Calculated properties

Compound & Symmetry & Theory & Result \\
\hline
InGa4Sb3As2 & R3m & PET-OMAD-S (machine-learned potential) & conventional cell volume (hexagonal axes) 819.5 Å³; number of formula units Z 3 \\
SrVF₆ & R3̄ & r2SCAN+rVV10 & conventional cell volume (hexagonal axes, 24 atoms) 292.3 Å³ \\
MgTe & P4₂/mnm & PET-MAD-S 1.6+D3(BJ) (machine-learned potential) & conventional cell volume 276.7 Å³; number of formula units Z 4 \\
CuBiZrS₄ & Imma & DFT-HSE06 & conventional cell volume (Z = 4) 631.7 Å³; volume per atom 22.56 Å³ \\